DFT results

compound, space group, method, result
beta-Sb2Te3, "C2/m, No. 12", r²SCAN+rVV10, unscreened plasma energy of free electrons 5.87 eV; least unscreened plasma energy over polarisations 1.19 eV; lowest plasmon 5.98 eV; plasmonic quality −ε1/ε2 at 633 nm 0.57; sunlight absorbed by an opaque piece 21 %; daylight through a 10 nm film 12 %
Cmcm BaZnOS(110) on P-4m2 CdZnTe2(100) [zincblende (110)], -, r²SCAN+rVV10 with HSE06 band edges, valence offset (film less substrate) -0.354 eV; conduction offset (film less substrate) 1.50 eV